compound & symmetry & system & method & remark & result \\
\hline
BeHgTe2 & I-42d & Be self-interstitial & DD-RSH-CAM & further charges may be stable & transition level (+2/0) above Ev 0.93 eV; transition level (+2/0) below Ec 1.19 eV \\
Cu2MgF8 & P21/c & - & r2SCAN shifted to the HSE06 gap & - & threshold energy for direct absorption of 1 per micrometer 3.57 eV; calculated blueshift of the absorption onset from the bandgap 0.17 eV; threshold energy for direct absorption of 10 per micrometer 4.65 eV; optical absorption coefficient for vertical transitions at a wavelength of 589 nm 0.00 per μm; photovoltaic efficiency limit of a 0.5 μm film from direct optical transitions 1.0 % \\
AlCa3Na3P4 & P63mc & - & DFT (r2SCAN) & - & upper limit of the energy barrier to polarisation reversal 87.4 meV atom⁻¹; polar double-well depth (upper bound) 87.4 meV atom⁻¹; energy difference ΔE (non-polar reference minus polar structure) 87.4 meV atom⁻¹ \\
melt-quenched amorphous (SiO2)0.94(MgO)0.06 & - & - & r2SCAN+rVV10 & a learned potential made the glass & Cahill-Watson-Pohl minimum thermal conductivity at T = 300 K 1.0 W/m-K; Cahill–Pohl κ_min in the high-temperature limit 1.2 W/m-K; longitudinal sound velocity 5.80 km/s; S-wave velocity 3.51 km/s \\
V3Ti4 & P21/m & - & DFT (r2SCAN) & - & electronic DOS at the Fermi energy 0.87 per eV per atom \\
SrGa2SnO6 & R-3 & - & DFT (r2SCAN) & - & Sn 5p orbital occupancy per atom 0.9; centre of gravity of the occupied Sn 5p states with respect to the top of the valence band -3.05 eV; O 2p orbital occupancy per atom 5.0; centre of gravity of the occupied O 2p states with respect to the top of the valence band -1.67 eV \\
Hf2Ti3BN4 & C2/m & - & DFT (r2SCAN) & - & B0 255 GPa \\
Sc3Ba4O10 & I4/mmm & - & DFT (r2SCAN) & - & Ba-5d N(EF) per eV per Ba atom 0.065; Sc-3d N(EF) per eV per Sc atom 0.043; O-2p N(EF) per eV per O atom 1.02 \\
CoGdC & P42/mmc & - & DFT (r2SCAN) & - & average Bader volume of Gd 16.6 Å^3; average Bader volume of Co 16.9 Å^3; average Bader volume of C 13.5 Å^3 \\
RuNb14Ta & P4/mmm & - & DFT (r2SCAN) & metallic, and in good metals electrons carry most of the heat & B/G 5.25; longitudinal wave velocity 4.99 km/s; transverse speed of sound 1.95 km/s; mean sound velocity vm 2.20 km/s; ΘD 252 K; lower limit of lattice thermal conductivity 0.73 W/m-K \\
Ti8FeGa2 & Immm & - & DFT (r2SCAN) & - & cell volume per atom 16 Å³/atom \\
PbGe7 & I-42m & - & GFN1-xTB (tight binding) & - & min. optical phonon freq. at Γ (imag. as negative) 46.25 cm⁻¹ \\